Computed values

ScSi on Si(110) by r2SCAN meta-GGA -> interfacial energy σ 1.02 J m-2